Simulation summary

## AsCoMn3P3 (Pm, no. 6)
r2SCAN results
maximum sphere-projected spin moment: 2.52 μ_B

## O7SU3 (Pm, no. 6)
r2SCAN+U results
maximum sphere-projected spin moment: 0.90 μ_B